Computed values

Al2CO (I-42d) | HSE06+D3 | unit cell volume: 173.8 Å³ | number of atoms in the cell: 16
Rb₂LiFe₂S₄ (C2/m) | r²SCAN | unit cell volume (36 atoms): 859.7 Å³
SrNbB₄ (P6/mmm) | TM | unit cell volume (6 atoms): 66.01 Å³ | volume per atom: 11.00 Å³
SnTe2 (Fd-3m) | SevenNet-l3i5 (machine-learned potential) | unit cell volume (48 atoms): 1703 Å³ | volume per atom: 35.47 Å³
TmMn₆Sn₆ (P6/mmm) | r²SCAN | unit cell volume (Z = 1): 248.6 Å³
K₂InBiI₆ (R3) | r²SCAN | unit cell volume (hexagonal axes, 30 atoms): 1423 Å³
Ti3CuC2 (P63/mmc) | r²SCAN | unit cell volume: 144.2 Å³ | number of formula units Z: 2
Li2BaCd2Ge2 (R-3m) | r²SCAN | unit cell volume (hexagonal axes, Z = 3): 480.1 Å³
Ga₇N₃Sb₄ (R3) | GGA-PBEsol | unit cell volume (hexagonal axes): 812.2 Å³ | number of formula units Z: 3
Ba4Zr3TiO12 (Im-3m) | PET-MAD-S 1.6+D3(BJ) (machine-learned potential) | unit cell volume: 567.2 Å³ | number of formula units Z: 2 | volume per atom: 14.18 Å³
RbNiP₃O₉ (R3) | GGA-PBE | unit cell volume (hexagonal axes, Z = 3): 664.2 Å³
LaGa₂ (P6/mmm) | GGA-PBEsol | unit cell volume (3 atoms): 69.83 Å³
Li4La3SbO8 (I4mm) | HSE | unit cell volume: 451.0 Å³ | number of atoms in the cell: 32
Sn₃Pb₃S₂Se₄ (C2) | r²SCAN+SOC | unit cell volume: 663.7 Å³ | number of atoms in the cell: 24
BaPtSi₃ (I4mm) | OFR2 | unit cell volume (Z = 2): 194.2 Å³
RbNaBaH₄ (I4mm) | r²SCAN | unit cell volume (14 atoms): 264.2 Å³ | volume per atom: 18.87 Å³